We ran r2SCAN on Ga5P2As2Sb in Imm2 and found that its cell volume V is 457.0 Å³ and its number of atoms in the cell is 20.

When BaAlInSe2Te2 in Ama2 is calculated with PET-MAD-S 1.6 (machine-learned potential), the unit cell volume (28 atoms) is 960.4 Å³.

We ran PET-OMat-S (machine-learned potential) on Fe4Co in R-3m and found that its unit cell volume (hexagonal axes) is 155.4 Å³ and its number of formula units Z is 3.

We ran r2SCAN on K3GaF6 in Fm-3m and found that its unit cell volume (Z = 4) is 657.2 Å³.

When bcc chromium metal is calculated with revPBE (remark: doubtful), the unit cell volume is 23.44 Å³, the number of atoms in the cell is 2 and the volume per atom is 11.72 Å³.

When Li8SeS3 in Pm-3m is calculated with PBE, the unit cell volume is 194.0 Å³ and the number of formula units Z is 1.

We ran r2SCAN on BaSnGe in P63/mmc and found that its unit cell volume is 382.4 Å³ and its number of formula units Z is 4.

We ran r2SCAN+D4 on In2Al4N5P in P3m1 and found that its cell volume is 160.2 Å³ and its number of atoms in the cell is 12.

When KLiCdO2 in C2/m is calculated with PBEsol, the conventional cell volume is 302.3 Å³, the number of formula units Z is 4 and the volume per atom is 15.12 Å³.

When Pd5Ni3 in Cmm2 is calculated with PBE, the cell volume (Z = 2) is 221.6 Å³.

When Zr3O in R32 is calculated with LDA, the volume of the conventional unit cell (hexagonal axes, Z = 12) is 816.3 Å³.

We ran r2SCAN on NiAuCu2 in R3m and found that its volume of the unit cell (hexagonal axes, Z = 3) is 156.5 Å³.

When NaCaAs in F-43m is calculated with r2SCAN+rVV10, the unit cell volume (12 atoms) is 327.4 Å³ and the volume per atom is 27.28 Å³.

We ran PET-OMat-S (machine-learned potential) on Hg6S3Se2Te in P31m and found that its volume of the conventional unit cell is 358.3 Å³ and its number of formula units Z is 1.

We ran WC on Ta2VFeCo2 in C2/m and found that its cell volume is 154.1 Å³ and its number of formula units Z is 2.

We ran vdW-DF-C09 on Ag2HgSnSe4 in I-42m and found that its volume of the conventional unit cell (16 atoms) is 443.2 Å³.

When TlI-type tin(II) sulfide is calculated with rev-vdW-DF2, the unit cell volume is 193.1 Å³, the number of atoms in the cell is 8 and the volume per atom is 24.14 Å³.

When B2 TiOs in Pm-3m is calculated with PBE, the unit cell volume is 29.62 Å³ and the number of formula units Z is 1.

We ran r2SCAN+rVV10 on Ni2FeSe4 in C2/m and found that its volume of the unit cell is 245.3 Å³ and its number of atoms in the cell is 14.

When Sc6AlInN8 in Cm is calculated with PET-MAD-S 1.6 (machine-learned potential), the cell volume V (32 atoms) is 354.9 Å³.

When Cd2TiO4 in P4322 is calculated with MACE-MPA-0 (machine-learned potential), the cell volume (28 atoms) is 378.5 Å³.

When molybdenum diarsenide in I4/mmm is calculated with MACE-MPA-0 (machine-learned potential), the unit cell volume (Z = 2) is 96.27 Å³.

When LiLaSnTe3 in P21/m is calculated with r2SCAN+rVV10, the conventional cell volume (12 atoms) is 380.2 Å³.

When Li2BiH5 in I4/m is calculated with LDA (remark: doubtful: the cell's symmetry or starting geometry may have kept it from a lower structure), the cell volume (Z = 2) is 214.3 Å³.

When chalcopyrite zinc germanium diarsenide is calculated with PBEsol, the unit-cell volume is 359.0 Å³ and the number of formula units Z is 4.

When GeSiO4 in Cmmm is calculated with r2SCAN, the unit cell volume (12 atoms) is 102.6 Å³.

When CdAlF5 in Immm is calculated with HSE06, the volume of the unit cell (14 atoms) is 186.1 Å³.

When LaPd2Cd3 in P6/mmm is calculated with r2SCAN, the conventional cell volume is 129.2 Å³ and the number of formula units Z is 1.

We ran mBEEF on BeCd2Hg2Te5 in P1 and found that its cell volume (Z = 1) is 319.9 Å³.

When K2Pt(IO3)6 in R-3 is calculated with r2SCAN, the unit cell volume (hexagonal axes, 81 atoms) is 1248 Å³.

When NbW2CN2 in Amm2 is calculated with PBEsol, the conventional cell volume is 124.3 Å³ and the number of atoms in the cell is 12.

We ran PBEsol on lead niobate in P-31m and found that its volume of the unit cell (9 atoms) is 128.3 Å³.